First-principles data

TiIrCoIn (space group F-43m); PBEsol (remark: without LO-TO splitting); highest zone-center phonon frequency 218 cm-1
hexagonal perovskite Ta4Ba5O15, +3% equibiaxial strain in (0001), other strain components zero; PBEsol (remark: without LO-TO splitting); highest zone-center phonon frequency 816 cm-1
monoclinic C30H10F6N2O4S2 (space group P2_1/c), external pressure of 4 GPa; HSE06+D3(BJ) (remark: doubtful: the cell isn't fully relaxed; without LO-TO splitting); highest zone-center phonon frequency 3316 cm-1
Rb2Pd(NO2)2Cl2 (space group Cmce); r2SCAN (remark: has imaginary modes; without LO-TO splitting); highest zone-center phonon frequency 1414 cm-1
Ba3CoO4 (space group C2/c); r²SCAN+U (remark: has imaginary modes; without LO-TO splitting); highest zone-center phonon frequency 611 cm-1
monoclinic SnWP2O8 (space group C2/m); r²SCAN+U (remark: has imaginary modes; without LO-TO splitting); highest zone-center phonon frequency 1179 cm-1
tetragonal AlK2H5 (space group P4/mmm); r²SCAN+D3(BJ) (remark: without LO-TO splitting); highest zone-center phonon frequency 1528 cm-1
orthorhombic Cu2Sr3O5 (space group Immm); r2SCAN (remark: without LO-TO splitting); highest zone-center phonon frequency 524 cm-1
tetragonal NbSbTe (space group P4/nmm); PET-OMat-S (machine-learned potential) (remark: without LO-TO splitting); highest zone-center phonon frequency 213 cm-1
orthorhombic arsenic trisulfide (space group Pnma), constrained to the Sb2S3 lattice; PET-OMat-S+D3(BJ) (machine-learned potential) (remark: without LO-TO splitting); highest zone-center phonon frequency 384 cm-1
CaNiGa6 (space group P4/mmm); PBEsol (remark: without LO-TO splitting); highest zone-center phonon frequency 262 cm-1
Pd5Pt4 (space group C2/m); EAM (force field) (remark: without LO-TO splitting); highest zone-center phonon frequency 204 cm-1